{"formula": "GaSn2Sr", "sg": "C2/c", "xc": "r2SCAN", "ε′(633 nm)": -2.5, "imaginary part of the relative permittivity at 633 nm": 28}
{"formula": "PtS4Se3Y8", "sg": "R-3m", "xc": "r2SCAN", "ε′(633 nm)": -2.0, "imaginary part of the relative permittivity at 633 nm": 6.4}
{"formula": "Ti6In2CO", "sg": "Fm-3m", "xc": "r2SCAN", "ε′(633 nm)": 12, "imaginary part of the relative permittivity at 633 nm": 21}
{"formula": "BiP2SbZr4", "sg": "P-6m2", "xc": "r2SCAN", "ε′(633 nm)": 5.7, "imaginary part of the relative permittivity at 633 nm": 17}
{"formula": "C2Hf3", "sg": "R-3m", "xc": "r2SCAN", "ε′(633 nm)": 7.8, "imaginary part of the relative permittivity at 633 nm": 14}
{"formula": "GaPd2Pr", "sg": "Pnma", "xc": "r2SCAN", "ε′(633 nm)": -1.3, "imaginary part of the relative permittivity at 633 nm": 17}
{"formula": "AlMnRuW", "sg": "F-43m", "xc": "r2SCAN", "ε′(633 nm)": 36, "imaginary part of the relative permittivity at 633 nm": 36}
{"formula": "Au5PdSr6", "sg": "Cmmm", "xc": "r2SCAN", "ε′(633 nm)": -1.8, "imaginary part of the relative permittivity at 633 nm": 9.6}
{"formula": "Ag2Pd", "sg": "I4/mmm", "xc": "r2SCAN", "ε′(633 nm)": -6.6, "imaginary part of the relative permittivity at 633 nm": 14}
{"formula": "AlPt2Y", "sg": "Pnma", "xc": "r2SCAN", "ε′(633 nm)": 2.5, "imaginary part of the relative permittivity at 633 nm": 25}
{"formula": "ScFe2RuC", "sg": "P4/mmm", "xc": "r2SCAN", "ε′(633 nm)": 5.0, "imaginary part of the relative permittivity at 633 nm": 23}
{"formula": "Pd15Sn4Y", "sg": "P4/mmm", "xc": "r2SCAN", "ε′(633 nm)": -7.0, "imaginary part of the relative permittivity at 633 nm": 32}
{"formula": "HfScZn3", "sg": "Cmcm", "xc": "r2SCAN", "ε′(633 nm)": -4.4, "imaginary part of the relative permittivity at 633 nm": 12}
{"formula": "BiNb12Sn3", "sg": "Pmmm", "xc": "r2SCAN", "ε′(633 nm)": 2.0, "imaginary part of the relative permittivity at 633 nm": 27}
{"formula": "AgMnSe2", "sg": "P-3m1", "xc": "r2SCAN", "ε′(633 nm)": 3.4, "imaginary part of the relative permittivity at 633 nm": 4.1}
{"formula": "AsMg2Rh5Si2", "sg": "P4/mbm", "xc": "r2SCAN", "ε′(633 nm)": 2.2, "imaginary part of the relative permittivity at 633 nm": 22}
{"formula": "Al3Co", "sg": "P42/mnm", "xc": "r2SCAN", "ε′(633 nm)": 9.1, "imaginary part of the relative permittivity at 633 nm": 17}
{"formula": "inverse perovskite AlNTi3", "xc": "r2SCAN", "ε′(633 nm)": 17, "imaginary part of the relative permittivity at 633 nm": 17}
{"formula": "Al2FeIr", "sg": "P4/mmm", "xc": "r2SCAN", "ε′(633 nm)": -0.09, "imaginary part of the relative permittivity at 633 nm": 19}
{"formula": "CGeNbV", "sg": "P-3m1", "xc": "r2SCAN", "ε′(633 nm)": -0.54, "imaginary part of the relative permittivity at 633 nm": 18}
{"formula": "ZrTi3Ru2", "sg": "P4/mmm", "xc": "r2SCAN", "ε′(633 nm)": 4.3, "imaginary part of the relative permittivity at 633 nm": 32}
{"formula": "InPd15Sn4", "sg": "P4/mmm", "xc": "r2SCAN", "ε′(633 nm)": -11, "imaginary part of the relative permittivity at 633 nm": 33}
{"formula": "GaMgNi2", "sg": "P4/mmm", "xc": "r2SCAN", "ε′(633 nm)": -2.8, "imaginary part of the relative permittivity at 633 nm": 11}
{"formula": "BaIn2Sn", "sg": "P21/m", "xc": "r2SCAN", "ε′(633 nm)": 2.6, "imaginary part of the relative permittivity at 633 nm": 24}